Simulation summary

r2SCAN run on Sc3Pd2Ag [P4/mmm, no. 123] finished: bulk elastic modulus = 108 GPa
r2SCAN run on Ba2Cu2F7 [P-1, no. 2] finished: bulk elastic modulus = 40 GPa
r2SCAN run on ZrTiZn [P4/nmm, no. 129] finished: bulk elastic modulus = 104 GPa
r2SCAN+rVV10 run on Bi2Sn3Se6 [R-3m, no. 166] finished: bulk elastic modulus = 41 GPa
r2SCAN+rVV10 run on silver(I) selenite (Ag2SeO3) [P21/c, no. 14] finished: bulk elastic modulus = 58 GPa
MACE-MPA-0 (machine-learned potential) run on Sc6BiSb3Te2 [C2] finished: bulk elastic modulus = 62 GPa
r2SCAN+rVV10 run on Ba3ThN2Br [R3m, no. 160] finished: bulk elastic modulus = 43 GPa
PBEsol run on Sc2MgFeRh2 [P-3m1, no. 164] finished: bulk elastic modulus = 123 GPa